Calculated properties

Within r2SCAN meta-GGA, IrP3O9 (space group Cc, monoclinic) is found to have a hydrostatic pressure coefficient of the energy gap of 37.5 meV/GPa, a calculated band-gap deformation potential dE_g/d ln V of -2.41 eV, a calculated derivative of the smallest direct gap with respect to ln V of -2.41 eV and a bulk modulus of 64.2 GPa.
Within r2SCAN meta-GGA, Mn8Ge (space group I4/mmm, tetragonal) is found to have a unit-cell edge length a of 7.450 angstrom, a c lattice constant of 3.512 angstrom, a mass per unit volume of 8.725 g/cm³, an average distance from each atom to its closest neighbor of 2.357 angstrom, a minimum distance from Mn to its nearest neighbors of 2.328 angstrom and a longest Mn bond length in the first coordination shell of 2.636 angstrom.